Calculations on RhSbAs (P21/c) with DFT (r2SCAN) yield a ρ_calc of 8.41 g/cm³, an energy above the convex hull of competing phases of -24 meV atom⁻¹ and a crystal binding energy relative to isolated atoms of 4.18 eV per atom. When RhSbAs (P21/c) is measured, the density is 8.55 g/cm³ (arsenopyrite, 298 K).
With DFT (r2SCAN), we obtain for Pt6In2B (Fm-3m) (remark: elastically unstable) a ρ_calc of 16.8 g/cm³.
Calculations on CaPd2Sn2 (P4/nmm) with DFT (r2SCAN) yield a ρ_calc of 7.31 g/cm³.
With DFT (r2SCAN), we obtain for BaCaCu2Ag2 (P-3m1) a ρ_calc of 5.984 g/cm³, an avg. NN distance rNN of 2.859 Å, a lattice parameter a of 4.556 Å, a c-axis lattice parameter of 8.032 Å and an avg. NN distance at the Cu site (10 neighbors) of 3.108 Å.
With DFT (PBEsol), we obtain for FeTh2N4 (iron thorium nitride) (I4/mmm) a ρ_calc of 11.02 g/cm³, an energy above the convex hull of competing phases of -10 meV atom⁻¹ and a DOS at the Fermi level of 0.30 per eV per atom.
With DFT (r2SCAN), we obtain for InRuO4 (P2/c) a ρ_calc of 6.65 g/cm³, an energy above the convex hull of competing phases of -2 meV atom⁻¹ and a crystal binding energy relative to isolated atoms of 4.72 eV per atom.
With r2SCAN+rVV10, we obtain for AgZn3GaS5 (silver zinc gallium sulfide) (P1) a ρ_calc of 4.41 g/cm³, an energy above the convex hull of competing phases of 13 meV atom⁻¹ and a crystal binding energy relative to isolated atoms of 3.48 eV per atom.
With r2SCAN+rVV10, we obtain for Bi2CuInO6 (bismuth copper indium oxide) (P1) a ρ_calc of 8.97 g/cm³, an energy above the convex hull of competing phases of 69 meV atom⁻¹ and a crystal binding energy relative to isolated atoms of 4.17 eV per atom.
With DFT (r2SCAN), we obtain for Sc15IrW16N48 (scandium iridium tungsten nitride) (P1) a ρ_calc of 8.05 g/cm³ and a crystal binding energy relative to isolated atoms of 6.34 eV per atom.
Calculations on (Al2O3)0.476(B2O3)0.429(ZrO2)0.095 glass with r2SCAN+rVV10 (remark: a learned potential made the glass) yield a density d of 2.79 g/cm³.
With r2SCAN+rVV10, we obtain for (HfO2)0.663(SiO2)0.232(Al2O3)0.105 glass (remark: a learned potential made the glass) a volumetric mass density of 6.858 g/cm³, a tensile modulus of 124.634 GPa, an avg. CN of cations of 5.500, an average bond length of 1.988 Å and a formation energy per atom of -3.449 eV per atom.
Calculations on Mg3ZnSe4 (magnesium zinc selenide) (I-42m) with r2SCAN+rVV10 yield a ρ_calc of 3.75 g/cm³ and a crystal binding energy relative to isolated atoms of 3.53 eV per atom.
Calculations on Nb6Ni16Si7 G phase with DFT (r2SCAN) yield a ρ_calc of 8.07 g/cm³, an energy above the convex hull of competing phases of -61 meV atom⁻¹, a crystal binding energy relative to isolated atoms of 5.64 eV per atom and a DOS at the Fermi level of 0.63 per eV per atom.
With DFT (r2SCAN), we obtain for Ni60Hf31Ta9 glass (remark: a learned potential made the glass; some cells are partly ordered) a density d of 12.3 g/cm³.
With DFT (r2SCAN), we obtain for amorphous W70Pd18Co12 (remark: a learned potential made the glass) a volumetric mass density of 16.647 g/cm³, an average atomic coordination of 12.48, an average bond length of 2.808 Å and a formation energy per atom of 0.352 eV per atom.
Calculations on As23Te16Se61 glass with r2SCAN+rVV10 (remark: a learned potential made the glass) yield a volumetric mass density of 4.641 g/cm³, a tensile modulus of 15.022 GPa, an average atomic coordination of 2.260, an average bond length of 2.469 Å and a formation energy per atom of 0.022 eV per atom.
Calculations on ScRhCuZn intermetallic (F-43m) with DFT (r2SCAN) yield a ρ_calc of 7.802 g/cm³, an avg. NN distance rNN of 2.675 Å, a lattice parameter a of 6.177 Å and an avg. NN distance at the Zn site (8 neighbors) of 2.675 Å.
Calculations on La4ON3 (Cmmm) with DFT (r2SCAN) yield a ρ_calc of 7.00 g/cm³, an energy above the convex hull of competing phases of -1 meV atom⁻¹, a crystal binding energy relative to isolated atoms of 6.09 eV per atom and a DOS at the Fermi level of 0.20 per eV per atom.
With DFT (r2SCAN), we obtain for La2Co6Al27 intermetallic (R-3m) a ρ_calc of 3.69 g/cm³, an energy above the convex hull of competing phases of 18 meV atom⁻¹, a crystal binding energy relative to isolated atoms of 4.16 eV per atom and a DOS at the Fermi level of 0.15 per eV per atom.
Calculations on Cr3Ir7 (P21/m) with DFT (r2SCAN) yield a ρ_calc of 18.25 g/cm³, an energy above the convex hull of competing phases of 32 meV atom⁻¹, a crystal binding energy relative to isolated atoms of 6.25 eV per atom and a DOS at the Fermi level of 0.80 per eV per atom.
With r2SCAN+rVV10, we obtain for Li2TaVO6 (lithium tantalum vanadium oxide) (R3) a ρ_calc of 5.78 g/cm³ and a crystal binding energy relative to isolated atoms of 6.07 eV per atom.
Calculations on MgGe8Te2 (P-3m1) with r2SCAN+rVV10 yield a ρ_calc of 5.24 g/cm³, an energy above the convex hull of competing phases of 54 meV atom⁻¹, a crystal binding energy relative to isolated atoms of 3.72 eV per atom and a DOS at the Fermi level of 0.07 per eV per atom.
Calculations on CuInAlTe4 (copper indium aluminum telluride) (P21/m) with r2SCAN+rVV10 yield a ρ_calc of 5.64 g/cm³, an energy above the convex hull of competing phases of 30 meV atom⁻¹, a crystal binding energy relative to isolated atoms of 3.29 eV per atom and a DOS at the Fermi level of 0.06 per eV per atom.
Calculations on amorphous Ge16Se75Te9 with r2SCAN+rVV10 (remark: a learned potential made the glass) yield a density d of 4.37 g/cm³.
With DFT (r2SCAN), we obtain for Mn2ZnC (manganese zinc carbide) (R-3m) a ρ_calc of 6.88 g/cm³.
Calculations on (Al2O3)0.423(B2O3)0.203(SiO2)0.374 glass with r2SCAN+rVV10 (remark: a learned potential made the glass) yield a density d of 2.52 g/cm³.
Calculations on BaIn2B2O7 (Cmcm) with hybrid DFT (HSE06) yield a ρ_calc of 4.857 g/cm³, an avg. NN distance rNN of 1.703 Å, a lattice parameter a of 12.55 Å, a cell length b of 8.674 Å, a c-axis lattice parameter of 6.288 Å and an avg. NN distance at the In site (4 neighbors) of 2.065 Å.
Calculations on MgGa2Te4 (magnesium gallium telluride) (C2) with DFT (r2SCAN) yield a ρ_calc of 4.903 g/cm³ and an avg. NN distance rNN of 2.663 Å.
With DFT (r2SCAN), we obtain for Cu2HgSnTe2Se2 (Fmm2) a ρ_calc of 6.501 g/cm³, an avg. NN distance rNN of 2.533 Å, a lattice parameter a of 8.580 Å, a cell length b of 8.600 Å, a c-axis lattice parameter of 11.90 Å and an average distance from Te to its 4 nearest neighbors of 2.679 Å.
Calculations on Mn3Al5 intermetallic (I4/mmm) with DFT (r2SCAN) yield a ρ_calc of 4.42 g/cm³, an energy above the convex hull of competing phases of -10 meV atom⁻¹, a crystal binding energy relative to isolated atoms of 3.74 eV per atom and a DOS at the Fermi level of 0.29 per eV per atom.
Calculations on Sb60Te40 glass (at.%) with r2SCAN+rVV10 (remark: a learned potential made the glass) yield a volumetric mass density of 6.004 g/cm³, a tensile modulus of 24.014 GPa, an average atomic coordination of 2.793, an average bond length of 2.904 Å and a formation energy per atom of 0.050 eV per atom.
With DFT (r2SCAN), we obtain for Ba2CaCrN4 (barium calcium chromium nitride) (Pmmn) (remark: elastically unstable) a ρ_calc of 4.89 g/cm³.